Calculated properties

compound & space group & theory & remark & result \\
\hline
SrPd$_{2}$ZnAl intermetallic & I$\bar{4}$m2, #119 & PET-OMat-S (machine-learned potential) & - & volume of the unit cell 205.2 Å³; number of formula units Z 2 \\
CoNiPt$_{2}$ intermetallic & I4/mmm, #139 & PBEsol & - & unit-cell volume (8 atoms) 103.0 Å³; volume per atom 12.88 Å³ \\
cobalt monoboride & Cmcm, #63 & LDA & - & unit cell volume (Z = 4) 59.40 Å³ \\
Bi$_{5}$As$_{4}$Te & Immm, #71 & PET-OMat-S (machine-learned potential) & - & cell volume V (Z = 2) 574.5 Å³ \\
CaHgBr3 & R3c & PBEsol & - & unit cell volume (hexagonal axes) 952.0 Å³; number of formula units Z 6 \\
RaSnF6 & R-3 & vdW-DF-cx & - & cell volume (hexagonal axes, Z = 3) 369.6 Å³ \\
olivine-type Cd2GeO4 & Pnma & RPBE & - & cell volume 416.6 Å³; number of formula units Z 4 \\
V$_{10}$Ru intermetallic & C2/m, #12 & PBEsol & - & unit cell volume (Z = 2) 284.0 Å³ \\
manganese metastannate & R32, #155 & rigid-ion Morse (force field) & not the ground state & unit cell volume (hexagonal axes) 360.0 Å³; number of formula units Z 6 \\
SrRhPtSn$_{2}$ intermetallic & P4/nmm, #129 & r²SCAN & - & unit cell volume 225.8 Å³; number of atoms in the cell 10 \\
W$_{8}$Cr$_{7}$BeSr$_{16}$O$_{48}$ & C2, #5 & r2SCAN+U & - & cell volume (160 atoms) 1930 Å³ \\
ZrBa$_{2}$Si$_{2}$O$_{8}$ & P4bm, #100 & r²SCAN & - & volume of the unit cell (Z = 2) 397.3 Å³ \\
cesium gold telluride CsAuTe & Cmcm, #63 & PET-OMAD-S (machine-learned potential) & - & volume of the conventional unit cell 496.5 Å³; number of atoms in the cell 12 \\
NiVAs2 & Pmn21 & PBEsol & - & unit cell volume (8 atoms) 114.6 Å³ \\
ZrIr$_{2}$Zn intermetallic & Fm$\bar{3}$m, #225 & LDA & - & conventional cell volume (Z = 4) 240.4 Å³; volume per atom 15.02 Å³ \\
manganese vanadium fluoride MnVF$_{5}$ & C2/c, #15 & PBE & - & conventional cell volume 381.6 Å³; number of atoms in the cell 28 \\
MnCuCs$_{2}$I$_{2}$Cl$_{4}$ & Fmmm, #69 & r²SCAN & - & unit-cell volume (Z = 4) 1276 Å³ \\
rutile titanium(IV) oxide & P4$_{2}$/mnm, #136 & LDA & - & volume of the unit cell 60.35 Å³; number of atoms in the cell 6 \\
zirconium vanadium tantalum silicide Zr$_{3}$VTa$_{6}$Si$_{8}$ & P1, #1 & r²SCAN & doubtful & cell volume 292.6 Å³; number of formula units Z 1; volume per atom 16.26 Å³ \\
rutile cobaltous fluoride & - & r2SCAN+U, at 300 K with vibrations & - & volume of the conventional unit cell 70.92 Å³; number of formula units Z 2; volume per atom 11.82 Å³ \\
cesium barium antimonide CsBaSb & P6$_{3}$/mmc, #194 & TPSS & - & volume of the unit cell 256.2 Å³; number of atoms in the cell 6; volume per atom 42.71 Å³ \\
CaLi$_{2}$Zn$_{2}$ intermetallic & I4/mmm, #139 & r²SCAN & - & conventional cell volume (Z = 2) 202.4 Å³ \\
KTlZn2P2 & P-3m1 & SCAN & - & unit cell volume 142.2 Å³; number of atoms in the cell 6 \\
SbP4TaO10 & Pc & PBE & - & cell volume V (Z = 2) 492.4 Å³ \\
Ni$_{4}$CuAl$_{5}$ intermetallic & P4/mmm, #123 & r²SCAN & - & volume of the unit cell 119.5 Å³; number of atoms in the cell 10; volume per atom 11.95 Å³ \\
B1 cadmium monosulfide & - & r2SCAN+D3(BJ) & - & unit cell volume (Z = 4) 159.9 Å³ \\
TaNa$_{3}$Se$_{2}$Po$_{2}$ & Fmm2, #42 & PET-MAD-S 1.6 (machine-learned potential) & - & conventional cell volume (32 atoms) 970.6 Å³ \\
Rh6PdPt & Cmmm & PBEsol & - & unit cell volume (16 atoms) 221.0 Å³ \\
ordered CdSi$_{0.5}$Ge$_{0.5}$P$_{2}$ & I$\bar{4}$, #82 & OFR2 & - & unit cell volume 346.6 Å³; number of atoms in the cell 16; volume per atom 21.66 Å³ \\
sodium aluminum germanide NaAlGe & Pnma, #62 & HSEsol & - & unit cell volume 237.1 Å³; number of formula units Z 4 \\
NaHf2N3 & P-3m1 & BEEF-vdW & - & volume of the unit cell 76.65 Å³; number of formula units Z 1 \\
ordered BaSrSi$_{0.25}$Ge$_{0.75}$ & P$\bar{4}$3m, #215 & HSE06 & - & volume of the unit cell 488.4 Å³; number of atoms in the cell 12 \\